DFT results

[HSE06 + SOC] BaSr2Bi2 (#164), conduction-band electrons: thermopower at 300 K for a doping level of 1e+18 cm⁻³ = -236 μV/K, thermopower at 300 K for a doping level of 1e+19 cm⁻³ = -117 μV/K, thermopower at 300 K for a doping level of 1e+20 cm⁻³ = -106 μV/K, thermopower at 300 K for a doping level of 1e+21 cm⁻³ = -47 μV/K
[HSE06 + SOC] β-HBO2, p-type carriers (remark: The holes are so heavy that they may hop rather than move in bands, which the calculation assumes): thermopower at 300 K for a doping level of 1e+18 cm⁻³ = 791 μV/K, thermopower at 300 K for a doping level of 1e+19 cm⁻³ = 593 μV/K, thermopower at 300 K for a doping level of 1e+20 cm⁻³ = 394 μV/K, thermopower at 300 K for a doping level of 1e+21 cm⁻³ = 195 μV/K
[r2SCAN + SOC] C5H5N2NaO4 (#2), p-type carriers: thermopower at 300 K for a doping level of 1e+18 cm⁻³ = 649 μV/K, thermopower at 300 K for a doping level of 1e+19 cm⁻³ = 451 μV/K, thermopower at 300 K for a doping level of 1e+20 cm⁻³ = 254 μV/K, thermopower at 300 K for a doping level of 1e+21 cm⁻³ = 69 μV/K
[r2SCAN + SOC] SrCaAgBi (F-43m), holes (remark: The undoped crystal's own electrons and holes change the coefficient by 10 μV/K or more up to 10¹⁹ per cm³ at 300 K, up to 10²⁰ at 600 K and up to 10²⁰ at 900 K, and the second set's often at heavier doping and lower temperature too. Those values, of which some even have their sign reversed, hang on the gap, and on giving electrons and holes the same relaxation time. r2SCAN usually makes a gap too narrow. HSE06 gives these bands a gap of 0.05 eV): thermopower at 300 K for a doping level of 1e+18 cm⁻³ = -50 μV/K, thermopower at 300 K for a doping level of 1e+19 cm⁻³ = 49 μV/K, thermopower at 300 K for a doping level of 1e+20 cm⁻³ = 93 μV/K, thermopower at 300 K for a doping level of 1e+21 cm⁻³ = 36 μV/K
[HSE06 + SOC] Mg2HgZnSe4 (#121), conduction-band electrons: thermopower at 300 K for a doping level of 1e+18 cm⁻³ = -261 μV/K, thermopower at 300 K for a doping level of 1e+19 cm⁻³ = -99 μV/K, thermopower at 300 K for a doping level of 1e+20 cm⁻³ = -26 μV/K
[HSE06 + SOC] Ca4Sb2S (#122), p-type carriers: thermopower at 300 K for a doping level of 1e+18 cm⁻³ = 374 μV/K, thermopower at 300 K for a doping level of 1e+19 cm⁻³ = 191 μV/K, thermopower at 300 K for a doping level of 1e+20 cm⁻³ = 79 μV/K, thermopower at 300 K for a doping level of 1e+21 cm⁻³ = 26 μV/K
[HSE06 + SOC] RuGa3 (P42/mnm), electrons: thermopower at 300 K for a doping level of 1e+18 cm⁻³ = -499 μV/K, thermopower at 300 K for a doping level of 1e+19 cm⁻³ = -303 μV/K, thermopower at 300 K for a doping level of 1e+20 cm⁻³ = -131 μV/K, thermopower at 300 K for a doping level of 1e+21 cm⁻³ = -66 μV/K
[r2SCAN + SOC] Mg2Ge3O8 (#12), conduction-band electrons: thermopower at 300 K for a doping level of 1e+18 cm⁻³ = -359 μV/K, thermopower at 300 K for a doping level of 1e+19 cm⁻³ = -173 μV/K, thermopower at 300 K for a doping level of 1e+20 cm⁻³ = -50 μV/K